tellurium dioxide (space group P3121) was studied in r²SCAN+rVV10, where its conventional cell volume (9 atoms) equals 136.8 Å³.